| Crystal | Space group | Case | Method | Remark | Result |
|---|---|---|---|---|---|
| Y4Ir13Si9 (yttrium iridium silicide) | Pmmn, #59 | - | DFT-r2SCAN | metallic, and in good metals electrons carry most of the heat | Pugh's ratio B/G 2.32; longitudinal speed of sound 5.28 km/s; speed of sound (transverse waves) 2.76 km/s; Debye velocity 3.09 km/s; Debye temperature θD 368 K; minimum lattice thermal conductivity κ_min 0.96 W/(m·K) |
| C7H2BrCl2N | P21/c, #14 | - | r²SCAN+rVV10 | - | energy above the hull (EAH) 290 meV/atom; cohesive energy 5.12 eV per atom; density ρ 2.12 g/cm³ |
| PdPt6Cu5 | P2/m | - | DFT-r2SCAN | - | EFG tensor eigenvalue Vzz for Pd 0.97 ×10²¹ V/m²; Pd quadrupolar coupling magnitude 15.5 MHz; highest Pd NQR frequency 4.20 MHz |
| amorphous Ga40O60 | - | S-on-O substitution, mean over sites | DFT-HSE06 | this method missed its lab check; a learned potential made the glass; only 2 of 6 sites gave a value | vertical charge transition level above the VBM, charge +1 to +2 0.10 eV; vertical defect level below Ec, charge state +1 to +2 3.67 eV |